DFT results

compound	symmetry	method	result
cubic Ag3Te	Pm-3m	r²SCAN	unscreened plasma energy of free electrons 5.75 eV; lowest plasmon 12.21 eV; interband onset 0.85 eV; sunlight absorbed by an opaque piece 45 %; daylight through a 10 nm film 16 %; mean interband ε2 from 800 to 2500 nm 2.9
trigonal Ga6PdCa2	P-3m1	r²SCAN	field gradient Vzz (Ca) 1.39 ×10²¹ V/m²; field gradient's asymmetry (Ca) 0.00; quadrupole coupling size (Ca) 1.38 MHz; highest NQR line (Ca) 0.295 MHz; field gradient Vzz (Pd) -2.07 ×10²¹ V/m²; field gradient's asymmetry (Pd) 0.00